Calculated properties

Task: estimate the r2SCAN+U+rVV10 result for LaVF₇ in P2₁/c, No. 14.
Answer: unit cell volume 483.5 Å³ and number of atoms in the cell 36